compound, symmetry, method, birefringence, refractive index, experiment
Tl3SrCl5, Cm, "r2SCAN, of the electrons alone", 0.045, 1.997, -
ordered K0.5Na0.5Te, P6_3/mmc, "r2SCAN, of the electrons alone, at long wavelengths", 0.455, 2.177, -
As2Te3O11, P-1, "r2SCAN, of the electrons alone, at long wavelengths", 0.355, 1.980, -
RbSc(SO4)2, C2/m, "r2SCAN, of the electrons alone, at long wavelengths", 0.054, 1.588, "RbSc(SO4)2 (phase not stated): refractive index = 1.548 (single crystal, at 589 nm, least principal value)"
K2CuSb, Cmcm, "r2SCAN, of the electrons alone, at long wavelengths", 0.490, 2.501, -
LiBe2F5, Ccc2, "r2SCAN, of the electrons alone, at long wavelengths", 0.007, 1.309, -
Cs2AlBS4, C2, "r2SCAN, of the electrons alone, at long wavelengths", 0.185, 1.868, -
BeP2O6, I-42m, "r2SCAN, of the electrons alone, at long wavelengths", 0.015, 1.435, -
PbLa2S4, I-42d, "r2SCAN, of the electrons alone, at long wavelengths", 0.047, 2.902, -
LaBrCl2, P2_1/m, "r2SCAN, of the electrons alone", 0.109, 1.957, -
Ta2B2O7(C2O4), Cm, "r2SCAN, of the electrons alone, at long wavelengths", 0.223, 1.615, -
α-TeO2, -, "r2SCAN, of the electrons alone, at long wavelengths", 0.146, 2.261, "size of the birefringence = 0.16 (paratellurite, single crystal, at 589 nm), refractive index = 2.3 (tetragonal, single crystal, at 630 nm)"
BiMgO(BO3), Pnma, "HSE06, of the electrons alone, at long wavelengths", 0.009, 2.013, -
ZrCl4, Fdd2, "r2SCAN, of the electrons alone", 0.119, 1.877, -
Pb2SnBrF5, P4mm, "r2SCAN, of the electrons alone, at long wavelengths", 0.089, 2.051, -
KAuTe, Pmma, "r2SCAN, of the electrons alone, at long wavelengths", 0.928, 2.339, -